Calculated properties

NaNCO (No. 160) (-2.4% biaxial strain parallel to (0001)) was studied in DFT-LDA, where its electron band mass equals 0.60 m_0.
Within r2SCAN meta-GGA, SnRhTi (No. 8) is found to have an electron band mass of 3.20 m_0.